[r2SCAN] CaIrIn6 (space group P4/mmm): avg. Bader vol. (Ca) = 17.3 Å^3, avg. Bader vol. (Ir) = 25.2 Å^3, avg. Bader vol. (In) = 26.4 Å^3
[DD-RSH-CAM] monoclinic Ga2Si2O7 (space group P21/c), Mg_Ga center (remark: further charges may be stable): (0/+) donor level below the conduction band = 6.45 eV, (-/0) acceptor level above the valence band = 2.94 eV, (-/0) acceptor level below the conduction band = 5.08 eV
[r2SCAN] Sr2YRh4Sb3 (space group P-4m2): spectral reflectance R(λ) at 450 nm = 44 %, spectral reflectance R(λ) at 550 nm = 42 %, spectral reflectance R(λ) at 633 nm = 49 %, spectral reflectance R(λ) at 650 nm = 48 %
[PBEsol] monoclinic Ag2CaI4 (space group C2/m): mean atomic volume = 35.6 Å3/atom